DFT results

LaPd2BiSb (space group No. 129)
functional: r2SCAN meta-GGA
Re εr at 633 nm wavelength: 0.89
imaginary relative permittivity (2nk) at 633 nm: 14

ZrNiSb (space group No. 62)
functional: r2SCAN meta-GGA
Re εr at 633 nm wavelength: 6.0
imaginary relative permittivity (2nk) at 633 nm: 19

SrLaPd (space group No. 63)
functional: r²SCAN+rVV10
Re εr at 633 nm wavelength: -5.2
imaginary relative permittivity (2nk) at 633 nm: 11

CaRuCu (space group Imma)
functional: r2SCAN meta-GGA
Re εr at 633 nm wavelength: -4.6
imaginary relative permittivity (2nk) at 633 nm: 22

Y3GaC (space group Pm-3m)
functional: r2SCAN meta-GGA
Re εr at 633 nm wavelength: 7.9
imaginary relative permittivity (2nk) at 633 nm: 16

DyCuGe (space group P63mc)
functional: r2SCAN meta-GGA
Re εr at 633 nm wavelength: -1.8
imaginary relative permittivity (2nk) at 633 nm: 33

Mg2NiAu (space group No. 123)
functional: r2SCAN meta-GGA
Re εr at 633 nm wavelength: -11
imaginary relative permittivity (2nk) at 633 nm: 17

LaAu10Bi (space group Pmmm)
functional: r2SCAN meta-GGA
Re εr at 633 nm wavelength: -6.4
imaginary relative permittivity (2nk) at 633 nm: 15

Ta2Nb5Mo4 (space group No. 12)
functional: r2SCAN meta-GGA
Re εr at 633 nm wavelength: -3.3
imaginary relative permittivity (2nk) at 633 nm: 26

AuZnAl (space group No. 216)
functional: r2SCAN meta-GGA
Re εr at 633 nm wavelength: -20
imaginary relative permittivity (2nk) at 633 nm: 4.9

Zr5AlSb3 (space group P63/mcm)
functional: r2SCAN meta-GGA
Re εr at 633 nm wavelength: -0.60
imaginary relative permittivity (2nk) at 633 nm: 20

SrCaNi4Si2 (space group No. 187)
functional: r2SCAN meta-GGA
Re εr at 633 nm wavelength: -1.6
imaginary relative permittivity (2nk) at 633 nm: 9.9

HfTiB3 (space group No. 63)
functional: r2SCAN meta-GGA
Re εr at 633 nm wavelength: 4.5
imaginary relative permittivity (2nk) at 633 nm: 22

Nb6RhC4 (space group No. 63)
functional: r2SCAN meta-GGA
Re εr at 633 nm wavelength: -1.4
imaginary relative permittivity (2nk) at 633 nm: 22

LaPt4Si12 (space group No. 204)
functional: r2SCAN meta-GGA
Re εr at 633 nm wavelength: 2.2
imaginary relative permittivity (2nk) at 633 nm: 11

Sc4PI5 (space group No. 12)
functional: r²SCAN+rVV10
Re εr at 633 nm wavelength: 1.0
imaginary relative permittivity (2nk) at 633 nm: 6.3